Computed values

## Ru4GeSi [P4/mmm]
HSE06 hybrid DFT results
mean density of states in a window of roughly ±0.2 eV centred on EF: 0.907 states/eV per atom

## La0.5Y0.5ScO3–Ba0.5Ca0.5TiO3 heterointerface on a (001) La0.5Y0.5ScO3 substrate
a dielectric-dependent hybrid+SOC results
remark: this method failed a lab check: barrier for electrons
electron barrier from the first layer into the second layer: -2.752 eV

## Mn3TeO8 [P1]
r2SCAN+U results
Pugh's ratio B/G: 2.13
longitudinal wave velocity: 7.24 km s⁻¹
transverse acoustic velocity: 3.89 km s⁻¹
Debye sound velocity vD: 4.35 km s⁻¹
Debye temperature θD: 594 K
minimum lattice thermal conductivity: 1.8 W/m·K

## SrAlZn2Si2 [P-3m1]
optB86b-vdW results
average volume per atom: 19 A^3/atom

## HfTaPd6 [P63/mmc]
TM results
mean density of states in a window of roughly ±0.4 eV centred on EF: 0.351 states/eV per atom

## CsTa(PO4)2 [C2/m], p-type conduction
r2SCAN+SOC results
remark: The holes are so heavy that they may hop rather than move in bands, which the calculation assumes
Seebeck coefficient S at T = 900 K and doping concentration 1e+18 cm⁻³: 834 μV K⁻¹
Seebeck coefficient S at T = 900 K and doping concentration 1e+19 cm⁻³: 635 μV K⁻¹
Seebeck coefficient S at T = 900 K and doping concentration 1e+20 cm⁻³: 437 μV K⁻¹
Seebeck coefficient S at T = 900 K and doping concentration 1e+21 cm⁻³: 241 μV K⁻¹

## C7H7N3 [Pca21]
r2SCAN+SOC results
SOC-induced valence-band spin splitting: 0.00 meV
spin splitting ΔCB: 0.00 meV

## Sn3TeSe8 [R-3m], N_Se, Wyckoff position 18h (0.16, 0.84, 0.08), at the chemical potential limit most favourable to the defect
r2SCAN+rVV10 with HSE06 band edges results
remark: further charges may be stable
formation energy at the VBM for charge state +3: 3.79 eV
formation energy at the VBM for charge state -1: 3.65 eV

## CoCuP [P4/nmm]
r2SCAN meta-GGA results
saturation magnetization: 0.14 T
spin polarization ratio at the Fermi level: 39 %

## RbTl3Cl2F2 [R-3m], (01-18) surface
r2SCAN+rVV10 results
valence band maximum below the vacuum level: 5.3 eV

## LaYO3 [Ibca], holes
HSE06+SOC results
remark: The holes are so heavy that they may hop rather than move in bands, which the calculation assumes
Seebeck coefficient S at T = 900 K and doping concentration 1e+18 cm⁻³: 845 μV K⁻¹
Seebeck coefficient S at T = 900 K and doping concentration 1e+19 cm⁻³: 647 μV K⁻¹
Seebeck coefficient S at T = 900 K and doping concentration 1e+20 cm⁻³: 449 μV K⁻¹
Seebeck coefficient S at T = 900 K and doping concentration 1e+21 cm⁻³: 252 μV K⁻¹

## MgNiO3 [R-3]
r2SCAN+U shifted to the HSE06 gap results
no(589 nm): 2.93
RI at 589 nm (along c): 2.71